{"formula": "FeRu4Si", "sg": "P-6m2", "xc": "DFT-LDA", "magnetisation with spins free to turn [T]": 0.00, "lead of the lowest order, collinear or not, over parallel spins [meV per magnetic atom]": 55}
{"formula": "Na3Li2Fe3Zr2Ti2O15", "sg": "P321", "xc": "r2SCAN meta-GGA", "magnetisation with spins free to turn [T]": 0.00, "net moment per magnetic atom with spins free to turn [μB]": 0.00}
{"formula": "MnFe2In3O9", "sg": "Cmcm", "xc": "r²SCAN+U", "magnetisation with spins free to turn [T]": 0.11, "net moment per magnetic atom with spins free to turn [μB]": 0.58}